Q: What does MACE-MPA-0 (machine-learned potential) give for GaInSbAs [Pmm2]?
A: The cell volume is 119.2 Å³ and the number of formula units Z is 1.

Q: What does PET-OMAD-S (machine-learned potential) give for B1 In1 P2 [#156]?
A: The conventional cell volume is 70.42 Å³ and the number of atoms in the cell is 4.